Formula & Symmetry & Theory & Result \\
\hline
NaAlSi & P4/nmm & PET-OMat-S (machine-learned potential) & unit cell volume (Z = 2) 126.0 Å³ \\
PbSn$_4$Se$_5$ & C2/m, no. 12 & MACE-MPA-0 (machine-learned potential) & volume of the unit cell 563.0 Å³; number of formula units Z 2 \\
FrTaCl$_6$ & P6$_3$mc, no. 186 & HSEsol & cell volume 570.6 Å³; number of formula units Z 2 \\
Ba2Sb2Te5 & C2221 & r2SCAN & unit cell volume (36 atoms) 1503 Å³ \\
VOF$_2$ & Cmcm, no. 63 & r²SCAN+U+rVV10 & unit cell volume 188.0 Å³; number of atoms in the cell 16; volume per atom 11.75 Å³ \\
Ag3Cu & P-6m2 & PET-OMAD-S (machine-learned potential) & unit cell volume (4 atoms) 61.80 Å³ \\
tetragonal BiOI & - & r²SCAN+D4 & unit cell volume (Z = 2) 149.3 Å³ \\
BiMnO$_3$ & P2$_1$/c, no. 14 & r²SCAN+U & cell volume V (Z = 8) 493.6 Å³ \\
AgZn2AlO4 & I-42m & r2SCAN & volume of the unit cell (16 atoms) 193.8 Å³ \\
Ba$_3$Tm$_2$O$_6$ & R3, no. 146 & r2SCAN & cell volume (hexagonal axes) 642.8 Å³; number of atoms in the cell 33; volume per atom 19.48 Å³ \\
Ta2Pt3SSe9 & P3m1 & PBE+D3(BJ) & conventional cell volume (Z = 1) 310.9 Å³; volume per atom 20.73 Å³ \\
ZrGa2-type TiAl$_2$ & - & PBE & volume of the unit cell (Z = 4) 191.5 Å³ \\